Calculated properties

r2SCANh gives Lu$_{2}$Hf$_{6}$O$_{15}$ (space group #1) a magnetic moment per formula unit of 0.00 μB.
LDA (VWN) gives EuAg$_{3}$Au$_{2}$ (space group #65) (remark: another spin order may be lower) a total magnetic moment of 7.05 μB/formula unit.
DFT-r2SCAN gives Hf$_{3}$Ir$_{2}$CuInSb$_{2}$ (space group #44) a net magnetisation of 0.00 μB per formula unit.
DFT-r2SCAN predicts that MnNi$_{7}$ (space group #139) (remark: another spin order may be lower) has a total spin moment of 8.24 μB/formula unit.